First-principles data

| crystal | functional | remark | bulk static dielectric constant of the film material along the film normal | bulk ε_∞ of the film material along the surface normal |
|---|---|---|---|---|
| cubic FeCo(110) with a tetragonal LaOF(100) overlayer | r2SCAN+rVV10 | this method missed its lab check | 14.9 | 3.55 |